Calculated properties

rhombohedral potassium cerium manganese selenide K4Ce3MnSe8 (R-3m)
functional: r²SCAN+rVV10
states at the Fermi level per eV per atom of its element (Ce 5d): 0.007
states at the Fermi level per eV per atom of its element (Ce 4f): 4.74
states at the Fermi level per eV per atom of its element (Mn 3d): 0.003
states at the Fermi level per eV per atom of its element (Se 4p): 0.004

tetragonal intermetallic CrRhPt (I4mm)
functional: r2SCAN
states at the Fermi level per eV per atom of its element (Cr 3d): 0.54
states at the Fermi level per eV per atom of its element (Rh 4d): 0.73
states at the Fermi level per eV per atom of its element (Pt 5d): 0.33